Simulation summary

crystal & symmetry & method & result \\
\hline
HfZr2S6 & P-31m & r2SCAN+D3(BJ) & cell volume V (Z = 1) 203.4 Å³ \\
HfTiSe$_4$ & P2/m & HSE06+D3(BJ) & cell volume V 132.1 Å³; number of formula units Z 1 \\